Computed values

monoclinic ordered RuSb0.5As1.5 (Pm), at 300 K / r²SCAN / a-axis lattice thermal conductivity of a single 100 nm grain 11 W/(m K) / single-grain lattice thermal conductivity κ_l (b axis, 100 nm grain) 16 W/(m K) / lattice thermal conductivity along the c axis within a single 100 nm grain 12 W/(m K)
triclinic MgGe2O5 (P-1), at 300 K / r²SCAN / a-axis lattice thermal conductivity of a single 100 nm grain 5.9 W/(m K) / single-grain lattice thermal conductivity κ_l (b axis, 100 nm grain) 5.8 W/(m K) / lattice thermal conductivity along the c axis within a single 100 nm grain 5.7 W/(m K)
alpha-Cu3V2O8 (P-1), at 600 K / r²SCAN / a-axis lattice thermal conductivity of a single 100 nm grain 2.3 W/(m K) / single-grain lattice thermal conductivity κ_l (b axis, 100 nm grain) 1.4 W/(m K) / lattice thermal conductivity along the c axis within a single 100 nm grain 2.0 W/(m K)
Ba2CrTaO6 (P63/mmc), at 300 K / r²SCAN+U / a-axis lattice thermal conductivity of a single 100 nm grain 3.9 W/(m K) / single-grain lattice thermal conductivity κ_l (b axis, 100 nm grain) 3.9 W/(m K) / lattice thermal conductivity along the c axis within a single 100 nm grain 3.5 W/(m K)
monoclinic Tm2SiO5 (P2_1/c), at 300 K / r²SCAN / a-axis lattice thermal conductivity of a single 100 nm grain 1.9 W/(m K) / single-grain lattice thermal conductivity κ_l (b axis, 100 nm grain) 3.0 W/(m K) / lattice thermal conductivity along the c axis within a single 100 nm grain 3.1 W/(m K)
monoclinic InGaCrF6 (C2), at 300 K / r²SCAN+U / a-axis lattice thermal conductivity of a single 100 nm grain 0.79 W/(m K) / single-grain lattice thermal conductivity κ_l (b axis, 100 nm grain) 0.91 W/(m K) / lattice thermal conductivity along the c axis within a single 100 nm grain 0.44 W/(m K)
tetragonal Sr2FeO3Cl (P4/nmm), at 300 K / r²SCAN+U / a-axis lattice thermal conductivity of a single 100 nm grain 4.2 W/(m K) / single-grain lattice thermal conductivity κ_l (b axis, 100 nm grain) 4.2 W/(m K) / lattice thermal conductivity along the c axis within a single 100 nm grain 1.1 W/(m K)
monoclinic ordered CuAlTe0.5Se1.5 (C2), at 600 K / r²SCAN / a-axis lattice thermal conductivity of a single 100 nm grain 1.5 W/(m K) / single-grain lattice thermal conductivity κ_l (b axis, 100 nm grain) 1.5 W/(m K) / lattice thermal conductivity along the c axis within a single 100 nm grain 1.4 W/(m K)